* dicalcium stannide (#194): PBE unit cell volume (Z = 2) 183.9 Å³, volume per atom 30.65 Å³
* SrN$_6$ (#70): PBEsol unit-cell volume (56 atoms) 820.8 Å³, volume per atom 14.66 Å³